DFT results

According to r2SCAN, YTi₂Pt₂In₃ (Amm2, orthorhombic) has a reflectance (λ = 450 nm) of 53 %, a reflectance (λ = 550 nm) of 58 %, a reflectance (λ = 633 nm) of 57 % and a reflectance (λ = 650 nm) of 57 %. At the r2SCAN level, Ru₂CuAl₃ (Cmmm, orthorhombic) shows a reflectance (λ = 450 nm) of 41 %, a reflectance (λ = 550 nm) of 48 %, a reflectance (λ = 633 nm) of 52 % and a reflectance (λ = 650 nm) of 53 %. At the r2SCAN level, ScNiRhPt (Pmmm, orthorhombic) shows a reflectance (λ = 450 nm) of 58 %, a reflectance (λ = 550 nm) of 54 %, a reflectance (λ = 633 nm) of 53 % and a reflectance (λ = 650 nm) of 54 %. According to r2SCAN, Zn₁₁InGa (C2/m, monoclinic) has a reflectance (λ = 450 nm) of 86 %, a reflectance (λ = 550 nm) of 85 %, a reflectance (λ = 633 nm) of 85 % and a reflectance (λ = 650 nm) of 84 %.